BiPd<sub>2</sub>Y<sub>5</sub> (I4/mcm) | r2SCAN | V/N: 26.3 Å^3/atom
SiP<sub>2</sub>Se<sub>6</sub> (R3) | r2SCAN+SOC (remark: The undoped crystal's own electrons and holes change the coefficient by 10 μV/K or more up to 10¹⁸ per cm³ at 900 K, and the second set's often at heavier doping and lower temperature too. Those values hang on the gap, and on giving electrons and holes the same relaxation time. r2SCAN usually makes a gap too narrow. HSE06 gives these bands a gap of 1.72 eV) | intrinsic a-axis conductivity per unit relaxation time (σ<sub>a</sub>/τ) at T = 900 K: 0.0046 ×10¹⁸ per Ω m s | c-axis electrical conductivity per relaxation time σ/τ of the undoped material at 900 K: 0.0028 ×10¹⁸ per Ω m s
SnMg<sub>2</sub>YN (P4/mmm) | r2SCAN | DOS at E<sub>F</sub> with SOC: 0.03 per eV per atom
Sn<sub>2</sub>CaTe<sub>3</sub> (Immm) | r2SCAN+rVV10 | hole effective mass along the b axis: 0.081 m0 | m*<sub>h</sub>,a: 0.19 m0 | effective mass of holes in the c direction: 0.33 m0
In<sub>2</sub>Ba<sub>2</sub>O<sub>5</sub> (Pmm2) | r2SCAN | bulk elastic modulus: 108 GPa
InP<sub>3</sub> (R-3m) | r2SCAN | electron-phonon interaction constant λ<sub>el</sub>-ph: 0.17 | partial λ of the lowest three phonon branches relative to λ<sub>tot</sub>: 28 % | T<sub>c</sub>: 0.00 K | superconducting critical temperature T<sub>c</sub> (anisotropic calculation): 0.00 K | electronic heat capacity coefficient renormalised by electron-phonon coupling: 1.2 mJ/(K² mol of formula units) | DOS at E<sub>F</sub> summed over both spin channels: 0.10 per eV per atom
AuCs<sub>3</sub>Te<sub>2</sub> (R-3c) | r2SCAN+rVV10 | Au–Te nearest-neighbor distance: 2.60 Å | Cs–Te nearest-neighbor distance: 3.78 Å
rock-salt MgSe (Fm-3m), interstitial Se | r2SCAN with HSE06 band edges | (+/2+) double donor level above the valence band: 0.32 eV | (+/2+) double donor level below the conduction band: 2.33 eV | (0/+) donor level above the valence band: 0.92 eV | (0/+) donor level below the conduction band: 1.74 eV
UY<sub>3</sub>N<sub>4</sub> (I4/mmm) | r2SCAN | DOS at E<sub>F</sub> with SOC: 0.31 per eV per atom
Y3PdPt2Sn3 (P-62m) | r2SCAN (remark: metallic, and in good metals electrons carry most of the heat) | ratio of bulk to shear moduli (K/G): 2.03 | longitudinal sound velocity: 4.42 km/s | sound velocity v<sub>T</sub> (shear mode): 2.41 km/s | Debye-averaged speed of sound: 2.69 km/s | T<sub>D</sub>: 287 K | lower limit of lattice thermal conductivity: 0.66 W/(m·K)
alpha-Zn<sub>3</sub>P<sub>2</sub> (P4<sub>2</sub>/nmc) | vdW-DF3-opt2 | lattice parameter along the a axis: 8.069 Å | c: 11.352 Å; vs measured: a = 8.1, c = 11.45 Å (tetragonal)
Sn(100) on Al2O3(11−20) (corundum structure) | r2SCAN+rVV10 (remark: this method failed a lab check: a work of adhesion's change between two substrates) | work of interfacial separation per unit area: 0.590 J/m2 | adhesion energy W<sub>ad</sub> (capped at twice the metal's surface energy): 0.589 J/m2 | contact angle θ: 90.5 deg; vs measured: Sn on Al2O3: work of adhesion 0.204 J/m² (liquid metal, at metal's melting point)